According to r²SCAN, CuIrMg₂ [No. 225] has a unscreened plasma energy of free electrons of 6.34 eV, a lowest plasmon of 15.06 eV, a plasmonic quality −ε1/ε2 at 633 nm of 0.84, a sunlight absorbed by an opaque piece of 28 %, a daylight through a 10 nm film of 32 % and a mean interband ε2 from 800 to 2500 nm of 38.
According to HSE, Fe2Ir3 [C2/m] (spins up-up-down) has a calculated band gap of 0.00 eV.
According to r2SCAN+rVV10 shifted to the HSE06 gap, ordered MoTe₀.₅Se₁.₅ [No. 187] has a refractive index at 589 nm (across c) of 4.86 and a refractive index at 589 nm (along c) of 3.72.
According to r²SCAN, ordered ScAs₀.₅P₀.₅ [No. 194] has a bulk modulus of 97 GPa.
According to r2SCAN+U, Li4Cr2Sn3V3O16 [P1] has an energy above hull of 72 meV/atom, a density of 4.98 g/cm³ and a formation energy with spin-orbit coupling of -2.230 eV/atom.
According to r²SCAN, Cu₅Pd₅Y₂ [No. 47] has a mean Bader charge (Y) of 1.84 e, a mean Bader charge (Pd) of -0.63 e and a mean Bader charge (Cu) of -0.11 e.
At the r²SCAN level, Mg2VN3 [Cmc21] shows a calculated non-polar reference's band gap of 0.87 eV.
At the r2SCAN with HSE06 band edges level, the O self-interstitial (Oᵢ) in ordered Mg₀.₇₅Zn₀.₂₅O [No. 123] (remark: further charges may be stable) shows a transition level above valence band (0/-2) of 3.66 eV and a transition level below conduction band (0/-2) of 0.87 eV.
According to r²SCAN, ZnRu₅V₄ [No. 123] has a bulk modulus of 244 GPa.
According to r2SCAN+rVV10, distrontium germanide (100) (Pnma) on top of tin telluride (100) (Fm3̄m) has a work of separation of 0.974 J/m², a shortest distance across of 2.79 Å and an interface dipole of -2.12 eV.
At the r2SCAN+SOC level, Mg4IrAuIn2 [P-6m2] shows a volume of 19.9 Å³/atom.
According to r2SCAN+U, SnNpTlBr₆ [No. 163] has an other spins edge below the valence band top of 0.37 eV and an other spins edge above the conduction band bottom of 0.43 eV.